Calculated properties

HfCaGeO5 in C2/c
functional: r²SCAN
volume of the conventional unit cell: 424.5 Å³
number of formula units Z: 4
volume per atom: 13.27 Å³

WZnO3F2 in C2/m
functional: r²SCANh
volume of the conventional unit cell: 375.5 Å³
number of formula units Z: 4

ordered GaInTe2.5Se0.5 in P1
functional: r²SCAN
volume of the conventional unit cell: 333.5 Å³
number of atoms in the cell: 10

ordered Mg0.5Cd0.25Zn0.25O in Pmmm
functional: vdW-DF-cx
volume of the conventional unit cell: 86.09 Å³
number of atoms in the cell: 8

Cd4SnSiO8 in P2/m
functional: OFR2
volume of the conventional unit cell: 165.9 Å³
number of formula units Z: 1
volume per atom: 11.85 Å³

Mo3AlSi2ON8H3 in Cm
functional: r²SCAN+D4
volume of the conventional unit cell (Z = 2): 344.2 Å³
volume per atom: 9.560 Å³

Pd2NiCo3Fe2 in P-1
functional: EAM (force field)
volume of the conventional unit cell (8 atoms): 97.86 Å³

Al2CaC2 in P-3m1
functional: r²SCAN
volume of the conventional unit cell (5 atoms): 64.89 Å³